| crystal | symmetry | functional | result |
|---|---|---|---|
| 2H delafossite silver aluminium oxide | - | r²SCAN | electron effective mass for density of states calculations 0.65 m_e; effective density of states for electrons at room temperature 1.3e+19 cm^-3; energy of the next conduction band above the lowest one 1.44 eV; valence-band hole effective mass 2.6 m_e; m_dh* 17 m_e; N_V (300 K) 1.8e+21 cm^-3 |
| triclinic C17H14N2O3 | P-1, #2 | r²SCAN with spin–orbit coupling | spin splitting of the valence band 0.00 meV; VB spin-splitting coefficient α 0.00 eV Å; conduction-band spin splitting 0.00 meV; coefficient α of the linear-in-k spin splitting in the conduction band 0.00 eV Å |